Calculated properties

MgSbS₂Br (C2/m) by r2SCAN+rVV10 -> ionization potential (IP) of the isolated layer 6.22 eV, single-layer electron affinity 4.20 eV, monolayer thickness t (top to bottom atomic plane) 4.27 Å, interlayer spacing in the crystal 6.30 Å, distance of closest approach between atoms of different layers 3.03 Å